Simulation summary

Crystal & Symmetry & Theory & CIELAB lightness & a* value & Yellowness (b*) & Chroma (C*_ab) \\
\hline
RuRhZnGe & No. 216 & r2SCAN & 75 & -4 & -1 & 4 \\
Ti6Pt7Al16 & Fm-3m & r2SCAN & 78 & 0.00 & 6 & 6 \\
YRhBC & No. 129 & r2SCAN & 73 & 1 & -1 & 2 \\
CaYCu₂ & No. 123 & r2SCAN & 72 & 1 & 11 & 12 \\
Ba₂RhSbN & No. 123 & r2SCAN+rVV10 & 72 & -2 & 8 & 9 \\
Sc4Te5S & C2/m & r2SCAN+rVV10 & 69 & -2 & 12 & 12 \\
Ca₃Pd₄Al₄ & No. 71 & r2SCAN & 81 & -1 & 11 & 11 \\
ScMg₂Sn & No. 123 & r2SCAN & 77 & -1 & -2 & 2 \\
LaYIr4Si4 & P4/mmm & r2SCAN & 72 & 3 & 1 & 3 \\
half-Heusler MgPdSb & No. 216 & r2SCAN & 51 & 58 & -10 & 59 \\
YbPdH₃ & No. 221 & r2SCAN & 62 & -5 & -1 & 5 \\
MgPd8 & I4/mmm & r2SCAN & 86 & 0.00 & 4 & 4 \\
Sc₂PtSe & No. 63 & r2SCAN & 67 & -1 & 0.00 & 1 \\
Y₅Mo₂C₇ & No. 65 & r2SCAN & 71 & -2 & 2 & 3 \\
ScRuPdAl & F-43m & r2SCAN & 73 & 0.00 & 3 & 3 \\
TiIrZn2 & P21/m & r2SCAN & 76 & 2 & 1 & 2 \\
SrPt₂Zn₉ & No. 141 & r2SCAN & 83 & 2 & 6 & 7 \\
Sr₂RhAu₃In₄ & No. 115 & r2SCAN & 83 & 1 & 6 & 6 \\
Hf5S8 & C2/m & r2SCAN & 48 & 18 & -10 & 20 \\
LaAl₃Ge₃ & No. 148 & r2SCAN & 74 & 2 & -6 & 6 \\
SrAu₂Si₂ & No. 139 & r2SCAN & 81 & 2 & 1 & 2 \\
BaNi5Sb3 & Cmcm & r2SCAN & 77 & 0.00 & 18 & 18 \\
La₄SbAs₂Se & No. 10 & r2SCAN+rVV10 & 63 & 0.00 & -1 & 1 \\
Ba₂MgAg₆Al & No. 166 & r2SCAN & 86 & -1 & 15 & 15 \\